crystal & space group & system & measured & functional & remark & total (electronic + ionic) dielectric constant \\
\hline
wurtzite GaP & P63mc & - & GaP (zincblende, F-43m): static permittivity = 11.1 (298 K) & GGA-PBE & doubtful & 12.5 \\
low-cristobalite GaPO$_4$ & - & - & GaPO4 (alpha-quartz type, P3121): static permittivity = 5.8 (single crystal, in the basal plane, 298 K, clamped) & r²SCAN & - & 4.7 \\
B-Ta$_2$O$_5$ & C2/c & - & Ta2O5 (phase not stated): static permittivity = 24 (approximate value) & r²SCAN & - & 32.1 \\
tetragonal CsPb$_2$Cl$_5$ & - & - & - & r2SCAN+rVV10 & - & 24.7 \\
BiMgO$_2$Br & Cmcm & - & - & HSE06 & - & 36.0 \\
La$_2$GeSiO$_7$ & Cm & - & - & GGA-PBEsol & - & 11.9 \\
P$_2$Se$_2$S & C2 & - & - & r2SCAN+rVV10 & - & 8.3 \\
CaCN$_2$ & R$\bar{3}$m & - & - & r2SCAN+rVV10 & - & 7.4 \\
GeI$_3$F & R3m & - & - & r2SCAN+rVV10 & - & 4.5 \\
BeHfF6 & P1 & - & - & r²SCAN & - & 6.1 \\
dolomite-type MgCdC2O6 & R-3 & +3.6% shear strain between [1-100] and [0001] & - & GGA-PBE & - & 8.4 \\
ordered Al$_{0.25}$In$_{0.75}$P & P$\bar{4}$3m & uniaxial [110] strain of +2% & - & GGA-PBEsol & doubtful & 13.2 \\